Calculated properties

[r2SCAN+rVV10] monoclinic Na2TbDyTe4 [P2/m]: effective mass mn* for electrons 4° away from the a axis = 0.39 m_0, b-axis electron effective mass = 0.41 m_0, effective mass of electrons at an angle of 4° to the normal of the ab plane = 0.62 m_0
[r2SCAN+rVV10 with HSE06 band edges] SiO2(100) [P4_12_12]/CdSe(11-20) [P6_3mc] stack: barrier height for holes going from the film to the substrate = -3.30 eV, barrier height for electrons going from the substrate to the film = 2.80 eV
[r2SCAN] orthorhombic Mn3Al2Ge [Pmmm]: elastic shear modulus = 75 GPa, E = 177 GPa
[r2SCAN] Tb2CuGe3 [Fmmm]: ΔEf = -0.76 eV atom⁻¹
[r2SCAN] orthorhombic LaNi2Zn10 [Fmmm]: Bader partial charge averaged over La sites = 1.40 e, Bader partial charge averaged over Ni sites = -0.37 e, Bader partial charge averaged over Zn sites = -0.06 e
[r2SCAN+U+rVV10] LaFeSnO5 [P-1]: ΔEf = -2.48 eV atom⁻¹
[PBEsol] monoclinic Y3LuB4 [Cm], -1.6% biaxial strain in the (001) plane: DOS within ~0.2 eV of EF = 0.632 states/eV per atom, ΔE vs. the undeformed cell = 6.014 meV per atom, average in-plane stress (σxx + σyy)/2 (tensile > 0) = -3.553 GPa
[r2SCAN+rVV10] monoclinic Pb2CdO2ICl [Cm]: volume = 23.6 A^3/atom
[PET-OMat-S (machine-learned potential)] orthorhombic Sn2Ge5C [Cmm2], +1.6% biaxial strain in the (100) plane: frequency of the lowest Γ-point optical mode (negative values denote imaginary frequencies) = 58.82 cm⁻¹
[r2SCAN+rVV10] I4/mmm Ba4As2O(001) on F-43m GaSb(110): work of separation (WoS) = 0.55 J/m², shortest nearest-neighbour distance across the interface = 2.35 Å, interface dipole = -1.55 eV
[PBEsol] tetragonal calcium tungstate: theoretical lowest direct bandgap = 4.09 eV
[PBEsol] monoclinic Sc3SiSe2 [C2/c], (010) surface plane, 11.4 Å film: surface energy σ = 1.58 J/m²